DFT results

B2Rh5Y3 (P4/mbm)
functional: r2SCAN meta-GGA
reflectivity (450 nm): 40 %
reflectivity (550 nm): 50 %
reflectivity (633 nm): 55 %
reflectivity (650 nm): 55 %